hybrid DFT (HSE06) run on BiMgGa2O6 (C2/c) finished: calculated least direct gap = 0.89 eV, calculated band gap with spin-orbit coupling = 0.81 eV
r2SCAN+rVV10 run on orthorhombic Ni4In6BiSb (Amm2) finished: density of states within about 0.4 eV of the Fermi level = 0.457 states/eV per atom, energy of mixing from Ni2In3Bi and Ni2In3Sb in the Fmm2 structure = -1.843 meV/atom
DFT (r2SCAN) run on defect chalcopyrite ZnGa2S4(110) slab (I-4), outermost layer half a plane of GaS2, subsurface ZnGaS2, from the bulk band edges finished: surface ionization energy = 7.03 eV
DFT (r2SCAN) run on La2NiSn6 (Fm-3m) finished: net magnetic moment = 0.00 μB per atom